Computed values

| crystal | space group | method | result |
|---|---|---|---|
| SrThSb | I4/mmm | r2SCAN+rVV10 | unit cell volume 400.4 Å³; number of formula units Z 4; volume per atom 33.37 Å³ |
| La2NiPtC | P4/mmm, tetragonal | DFT-r2SCAN | unit cell volume 102.0 Å³; number of atoms in the cell 5 |
| CuInSe2 | P3m1 | PET-OMat-S (machine-learned potential) | volume of the conventional unit cell (Z = 1) 101.5 Å³; volume per atom 25.37 Å³ |
| AgBr | F-43m, cubic | HSEsol | unit cell volume 235.2 Å³; number of atoms in the cell 8 |
| LiRh2Si2 | P4/mbm, tetragonal | MACE-MPA-0 (machine-learned potential) | conventional cell volume 136.1 Å³; number of formula units Z 2 |
| V3As2 | P4/m | DFT-r2SCAN | cell volume (Z = 4) 301.6 Å³ |
| Hf3Sn | Pm-3m | DFT-PBEsol | unit cell volume 83.47 Å³; number of formula units Z 1 |
| ZrSiTe | P-6m2, hexagonal | r2SCAN+rVV10 | volume of the conventional unit cell 149.5 Å³; number of atoms in the cell 6 |